First-principles data

Calculations on ReAu3AlSi in P4/nmm with r²SCAN yield a cell volume of 186.0 Å³ and a number of atoms in the cell of 12.
Calculations on Ti2CaTe5 in P-1, triclinic with r²SCAN yield a unit-cell volume (80 atoms) of 2406 Å³.